DFT results

compound, functional, interface energy [J/m²]
ScSi/diamond(100), DFT (r2SCAN), 2.03
"CoSi2 on Si(001), with segregated B", DFT (r2SCAN), 1.34
W/Si(111), DFT (r2SCAN), 1.35
GdB2/ZnO(10-10), DFT (r2SCAN), -1.78